DFT results

Task: estimate the PBE0 result for full-Heusler Ru₂VSi (remark: in its own antiferromagnetic order).
Answer: magnetic moment 0.0 μB/atom

Task: estimate the PBEsol+SOC result for MgNi2Sb [Fm-3m].
Answer: superconducting gap 0.16 meV, gap spread 110 %, London penetration depth 44 nm, coherence length 560 nm, Sommerfeld coefficient with phonon enhancement 6.1 mJ/(K² mol of formula units) and states of both spins at Fermi level 0.42 per eV per atom